Simulation summary

* Ti2S in Pnma: r2SCAN meta-GGA plasma frequency 2.06 eV, rms Fermi velocity 1.90 ×10⁵ m/s, resistivity times mean free path 23.3 ×10⁻¹⁶ Ω m², lowest plasma frequency 1.56 eV, highest plasma frequency 2.35 eV, resistivity times mean free path along best axis 17.9 ×10⁻¹⁶ Ω m²
* Ba3Pd2Ga9 in Immm: r2SCAN meta-GGA plasma frequency 3.30 eV, rms Fermi velocity 5.03 ×10⁵ m/s, resistivity times mean free path 25.1 ×10⁻¹⁶ Ω m², lowest plasma frequency 3.03 eV, highest plasma frequency 3.69 eV, resistivity times mean free path along best axis 21.7 ×10⁻¹⁶ Ω m²